{"compound": "monoclinic Sr2LaTaO6", "space_group": "No. 12", "system": "-3% biaxial strain parallel to (001)", "method": "revTPSS", "calculated min. direct gap [eV]": 3.888}
{"compound": "trigonal ScYAlN3", "space_group": "No. 164", "method": "LDA (VWN)", "calculated min. direct gap [eV]": 1.010}
{"compound": "trigonal LaScAl2O6", "space_group": "No. 164", "method": "QSGW", "calculated min. direct gap [eV]": 7.108, "median optical transition energy E_med [eV]": 12.56}
{"compound": "InGa2AlSb4", "space_group": "I-4", "system": "+3% uniaxial strain along [110]", "method": "HSE06 hybrid DFT", "calculated min. direct gap [eV]": 0.783, "elastic strain energy [meV/atom]": 6.620, "σ_uniaxial (tensile > 0) [GPa]": 2.294}